LiLa4CoO8 [Cmmm] by r2SCAN => unit cell volume 359.8 Å³, number of atoms in the cell 28